Simulation summary

rock-salt cadmium(II) selenide | PET-MAD-S 1.6 (machine-learned potential) | unit-cell volume (8 atoms): 183.4 Å³ | volume per atom: 22.92 Å³
Mg4P2O [No. 139] | r2SCAN | unit-cell volume (Z = 2): 216.7 Å³ | volume per atom: 15.48 Å³
ordered WS1.25Te0.75 [No. 8] | MACE-MPA-0+D3(BJ) (machine-learned potential) | unit cell volume: 483.6 Å³ | number of atoms in the cell: 24 | volume per atom: 20.15 Å³
Ba6Au3As2P [Immm] | r2SCAN | unit cell volume: 751.7 Å³ | number of atoms in the cell: 24
AuPd3Sn4 [C2/m] | PBE | unit cell volume: 341.6 Å³ | number of formula units Z: 2 | volume per atom: 21.35 Å³
InBiO4 [Cmcm] | MACE-MPA-0 (machine-learned potential) | conventional cell volume: 388.1 Å³ | number of atoms in the cell: 24
BaY2S3 [No. 12] | r2SCAN | volume of the conventional unit cell: 290.1 Å³ | number of atoms in the cell: 12
HfTaN [No. 129] | r2SCAN | cell volume (6 atoms): 84.55 Å³
Sc2Ni6B [Fm-3m] | PBE | unit cell volume: 436.7 Å³ | number of atoms in the cell: 36
Hf2Ti2MoIr3 [F222] | MACE-MPA-0 (machine-learned potential) | volume of the conventional unit cell (Z = 4): 522.9 Å³
Ni8Zn3GeSi12 [I-4m2] | r2SCAN | conventional cell volume (Z = 2): 636.5 Å³ | volume per atom: 13.26 Å³
AsTeSe2 [P1] | optB86b-vdW | cell volume V (8 atoms): 236.8 Å³ | volume per atom: 29.60 Å³
ZrTaW2C4 [No. 11] | r2SCAN | unit cell volume: 179.0 Å³ | number of formula units Z: 2
ZrCuGe [No. 139] | r2SCAN | volume of the conventional unit cell (12 atoms): 196.0 Å³
RuCoSi4 [No. 166] | PBE | volume of the conventional unit cell (hexagonal axes, 36 atoms): 509.0 Å³
CaScAl4 [No. 166] | r2SCAN | unit cell volume (hexagonal axes, Z = 6): 702.0 Å³
Cs2InBr3Cl2 [No. 8] | PBEsol | unit-cell volume: 610.4 Å³ | number of atoms in the cell: 16
6H-cadmium(II) iodide [No. 156] | PET-OMAD-S+D3(BJ) (machine-learned potential) | unit cell volume: 290.7 Å³ | number of atoms in the cell: 9
Zn6SnS3Se4 [No. 8] | MACE-MPA-0 (machine-learned potential) | conventional cell volume: 786.3 Å³ | number of atoms in the cell: 28
AsSeBr [No. 156] | vdW-DF3-opt2 | unit cell volume (Z = 1): 76.93 Å³
LaAg2Pb2 [No. 139] | SG4 | volume of the unit cell (Z = 2): 255.3 Å³
BeZnSe2 [No. 8] | HSE06 | cell volume (16 atoms): 318.2 Å³
Ba4Bi2N [No. 139] | r2SCAN+rVV10 | cell volume: 522.5 Å³ | number of formula units Z: 2
rock-salt caesium fluoride [No. 225] | PET-OMAD-S (machine-learned potential) | unit cell volume: 210.2 Å³ | number of atoms in the cell: 8